Computed values

Within r2SCAN+rVV10, C$_{14}$H$_{13}$BrN$_{2}$PdS (P$\bar{1}$, #2) is found to have a per-atom electron population of the occupied C(2p) states of 2.9, an occupied C 2p band centre relative to the VBM of -4.89 eV, a per-atom electron population of the occupied S(3p) states of 3.8, an occupied S 3p band centre relative to the VBM of -3.68 eV, a per-atom electron population of the occupied Br(4p) states of 5.5 and an occupied Br 4p band centre relative to the VBM of -1.47 eV. LaIrZn2Al (Imm2) was studied in DFT (r2SCAN), where its per-atom electron population of the occupied La(5d) states equals 2.3, its barycentre of the filled part of the La 5d band referenced to the Fermi energy equals -2.56 eV, its per-atom electron population of the occupied La(4f) states equals 0.2, its barycentre of the filled part of the La 4f band referenced to the Fermi energy equals -1.68 eV, its per-atom electron population of the occupied Ir(5d) states equals 8.3 and its barycentre of the filled part of the Ir 5d band referenced to the Fermi energy equals -2.60 eV. CaLa$_{2}$BiN (P4/mmm, #123) was studied in r2SCAN+rVV10, where its per-atom electron population of the occupied La(5d) states equals 2.1, its barycentre of the filled part of the La 5d band referenced to the Fermi energy equals -2.45 eV, its per-atom electron population of the occupied La(4f) states equals 0.2, its barycentre of the filled part of the La 4f band referenced to the Fermi energy equals -2.28 eV, its per-atom electron population of the occupied Bi(6s) states equals 1.6 and its barycentre of the filled part of the Bi 6s band referenced to the Fermi energy equals -11.49 eV. Within r2SCAN+rVV10, Na$_{3}$Pu$_{3}$SnSe$_{8}$ (R$\bar{3}$m, #166) is found to have a per-atom electron population of the occupied Se(4p) states of 4.6 and a barycentre of the filled part of the Se 4p band referenced to the Fermi energy of -2.57 eV. Within DFT (r2SCAN), 6H-perovskite LiBa$_{3}$Ir$_{2}$O$_{9}$ is found to have a per-atom electron population of the occupied Ba(5p) states of 5.9, an occupied Ba 5p band centre relative to the VBM of -12.08 eV, a per-atom electron population of the occupied Ir(5d) states of 6.2, an occupied Ir 5d band centre relative to the VBM of -5.22 eV, a per-atom electron population of the occupied O(2p) states of 5.0 and an occupied O 2p band centre relative to the VBM of -3.74 eV. FrNiPdF$_{5}$ (Imma, #74) was studied in r2SCAN+U, where its per-atom electron population of the occupied Ni(3d) states equals 8.1, its occupied Ni 3d band centre relative to the VBM equals -3.17 eV, its per-atom electron population of the occupied Pd(4d) states equals 8.4, its occupied Pd 4d band centre relative to the VBM equals -1.98 eV, its per-atom electron population of the occupied F(2p) states equals 5.7 and its occupied F 2p band centre relative to the VBM equals -4.64 eV. Within DFT (r2SCAN), La3AlGe (C2/m) is found to have a per-atom electron population of the occupied La(5d) states of 2.2, a barycentre of the filled part of the La 5d band referenced to the Fermi energy of -1.40 eV, a per-atom electron population of the occupied La(4f) states of 0.1, a barycentre of the filled part of the La 4f band referenced to the Fermi energy of -1.03 eV, a per-atom electron population of the occupied Al(3p) states of 2.1 and a barycentre of the filled part of the Al 3p band referenced to the Fermi energy of -1.58 eV. Na$_{3}$Bi$_{2}$SbTe$_{6}$ (C2/m, #12) was studied in r2SCAN+rVV10, where its per-atom electron population of the occupied Te(5s) states equals 1.8, its occupied Te 5s band centre relative to the VBM equals -10.41 eV, its per-atom electron population of the occupied Te(5p) states equals 4.6 and its occupied Te 5p band centre relative to the VBM equals -1.85 eV. Au$_{14}$ZnIn (P4/mmm, #123) was studied in DFT (r2SCAN), where its per-atom electron population of the occupied In(5p) states equals 2.6 and its barycentre of the filled part of the In 5p band referenced to the Fermi energy equals -4.46 eV. Ca2Zn5Ge3 (P-4m2) was studied in DFT (r2SCAN), where its per-atom electron population of the occupied Zn(3d) states equals 10, its barycentre of the filled part of the Zn 3d band referenced to the Fermi energy equals -7.50 eV, its per-atom electron population of the occupied Ge(4s) states equals 1.6, its barycentre of the filled part of the Ge 4s band referenced to the Fermi energy equals -8.75 eV, its per-atom electron population of the occupied Ge(4p) states equals 3.3 and its barycentre of the filled part of the Ge 4p band referenced to the Fermi energy equals -3.68 eV. Within DFT (r2SCAN), SrNi$_{10}$P$_{6}$ (Cmce, #64) is found to have a per-atom electron population of the occupied Ni(3d) states of 8.9, a barycentre of the filled part of the Ni 3d band referenced to the Fermi energy of -2.54 eV, a per-atom electron population of the occupied P(3p) states of 3.9 and a barycentre of the filled part of the P 3p band referenced to the Fermi energy of -5.12 eV. Within DFT (r2SCAN), AcSnH (Cmcm, #63) is found to have a per-atom electron population of the occupied Sn(5p) states of 2.7, a barycentre of the filled part of the Sn 5p band referenced to the Fermi energy of -2.83 eV, a per-atom electron population of the occupied H(1s) states of 1.1 and a barycentre of the filled part of the H 1s band referenced to the Fermi energy of -4.64 eV.